{"formula": "tetragonal Hf2MoNi2VZr2", "sg": "I4mm", "xc": "BEEF-vdW", "remark": "doubtful", "conventional cell volume [Å³]": 279.8, "number of atoms in the cell": 16}
{"formula": "monoclinic BiBr2Pb4Sb", "sg": "P2/m", "xc": "r²SCAN", "unit-cell volume (Z = 1) [Å³]": 275.5, "volume per atom [Å³]": 34.43}
{"formula": "orthorhombic Ni2Sn7Y3", "sg": "Cmmm", "xc": "r²SCAN", "conventional cell volume [Å³]": 555.4, "number of formula units Z": 2, "volume per atom [Å³]": 23.14}
{"formula": "K4MnN3", "sg": "P-31m", "xc": "r²SCAN", "cell volume V [Å³]": 404.5, "number of formula units Z": 2}
{"formula": "triclinic Ba23CuO30Sr6", "sg": "P1", "xc": "r²SCAN", "unit cell volume (60 atoms) [Å³]": 1221}
{"formula": "orthorhombic Ba3Cs2O14P4", "sg": "P2_12_12_1", "xc": "BEEF-vdW", "unit cell volume [Å³]": 1718, "number of atoms in the cell": 92}
{"formula": "rhombohedral GaO6Sc3", "sg": "R-3", "xc": "PBEsol", "unit cell volume (hexagonal axes, Z = 6) [Å³]": 676.1}
{"formula": "monoclinic CaRb2S4Zn2", "sg": "C2/m", "xc": "LDA", "unit-cell volume (18 atoms) [Å³]": 418.9}
{"formula": "cubic FeNiV6", "sg": "Pm-3", "xc": "SevenNet-l3i5 (machine-learned potential)", "conventional cell volume (Z = 1) [Å³]": 101.2}
{"formula": "orthorhombic zirconium disulfide", "sg": "Cmc2_1", "xc": "rev-vdW-DF2", "unit cell volume (12 atoms) [Å³]": 272.5}
{"formula": "trigonal AsB4P2Sb", "sg": "P3m1", "xc": "PET-OMAD-S (machine-learned potential)", "conventional cell volume [Å³]": 108.6, "number of formula units Z": 1, "volume per atom [Å³]": 13.57}
{"formula": "pyrite-type Ir3Te8", "sg": "R-3", "xc": "r²SCAN+rVV10", "unit cell volume (hexagonal axes, Z = 3) [Å³]": 807.5, "volume per atom [Å³]": 24.47}